Computed values

With r²SCAN+rVV10, we obtain for the (110) surface of Ta3Nb (Fm-3m) a work function of 4.87 eV.
Calculations on the (110) surface plane of orthorhombic Au4CaSi2 (Cmmm, orthorhombic) (outermost layer a half-occupied layer of Ca, subsurface Au) with r2SCAN meta-GGA yield a work function of 3.75 eV.